Computed values

compound; symmetry; functional; result
Mo2CoB2; Immm; r²SCAN; "unit cell volume 101.3 Å³; number of formula units Z 2; volume per atom 10.13 Å³"
Al3Ru6TaTi2; P-3m1, trigonal; PET-OMat-S (machine-learned potential); unit cell volume (Z = 1) 172.2 Å³